{"compound": "Fe3SnGe2", "space_group": "P6/mmm", "method": "HSE06", "minimum optical phonon frequency ω_min at the Γ point (imaginary modes negative) [cm⁻¹]": 57.56}
{"compound": "MoNb2Ti", "space_group": "F-43m", "method": "LDA", "minimum optical phonon frequency ω_min at the Γ point (imaginary modes negative) [cm⁻¹]": 157.9}
{"compound": "Rb2Ga2SiGe", "space_group": "P-6m2", "system": "+2% biaxial strain in the (0001) plane", "method": "MACE-MPA-0 (machine-learned potential)", "minimum optical phonon frequency ω_min at the Γ point (imaginary modes negative) [cm⁻¹]": 43.20}
{"compound": "Pb2SeTe", "space_group": "P4/nmm", "system": "+1.6% biaxial strain parallel to (001)", "method": "SOGGA", "minimum optical phonon frequency ω_min at the Γ point (imaginary modes negative) [cm⁻¹]": -35.52}